Simulation summary

When Sr3PdSn3Bi2 (space group P-62m) is calculated with r2SCAN+rVV10, the strontium 4d density of states at the Fermi energy per eV per strontium atom is 0.28, the palladium 4d density of states at the Fermi energy per eV per palladium atom is 0.31, the tin 5s density of states at the Fermi energy per eV per tin atom is 0.090, the tin 5p density of states at the Fermi energy per eV per tin atom is 0.49, the bismuth 6s density of states at the Fermi energy per eV per bismuth atom is 0.040 and the bismuth 6p density of states at the Fermi energy per eV per bismuth atom is 0.36.